Simulation summary

N6 Ti1 W5 in P3m1 | DFT-r2SCAN | unit cell volume (12 atoms) 140.8 Å³
In6 Pt1 Sr1 in P4/mmm | DFT-PBEsol | unit cell volume (8 atoms) 202.8 Å³
Al in Fm-3m | EAM (force field) | volume of the conventional unit cell (4 atoms) 66.43 Å³
rock-salt LaN in Fm-3m | PET-MAD (a learned potential that was trained on r²SCAN), at its own relaxed structure and not DFT's | unit cell volume (Z = 4) 143.4 Å³
C₁₅H₁₀AgN₅O₄ in P2₁ | r²SCAN+rVV10 | unit cell volume 726.6 Å³ | number of formula units Z 2
As1 Ga2 N1 in R3m | DFT (LDA) | unit cell volume (hexagonal axes, 12 atoms) 196.3 Å³
F11 Pu2 Th1 in Ibam | r²SCAN+U | cell volume 1009 Å³ | number of formula units Z 4
Ag1 Al1 Co1 in I4mm | MACE-MPA-0 (machine-learned potential) | volume of the unit cell (6 atoms) 84.31 Å³
As1 Bi1 Ca1 Mg2 in P3m1 | PET-OMAD-S (machine-learned potential) | conventional cell volume 130.5 Å³ | number of formula units Z 1 | volume per atom 26.10 Å³
VAs4 in C2/c | DFT-PBEsol | conventional cell volume (Z = 4) 376.1 Å³
O6 Pb1 Sn1 Ti2 in Fm3̄m | SevenNet-l3i5 (machine-learned potential) | cell volume V 497.6 Å³ | number of formula units Z 4
P1 Pd2 Si1 Y1 in I4mm | DFT-r2SCAN | volume of the conventional unit cell (Z = 2) 166.9 Å³ | volume per atom 16.69 Å³
antifluorite Na₂O | SevenNet-l3i5+D3(BJ) (machine-learned potential) | cell volume V 165.7 Å³ | number of atoms in the cell 12 | volume per atom 13.81 Å³
Co1 Pt1 Ru1 Ta1 in P2/m | HSEsol | volume of the unit cell 54.00 Å³ | number of formula units Z 1
Mn6 S1 Te5 in R32 | DFT-r2SCAN (remark: not the ground state; doubtful: it relaxed to a cell whose proportions differ from the given one's by over 8%) | conventional cell volume (hexagonal axes) 870.7 Å³ | number of formula units Z 3 | volume per atom 24.19 Å³
Pd5SnP in P4/mmm | HSEsol | cell volume V 105.4 Å³ | number of atoms in the cell 7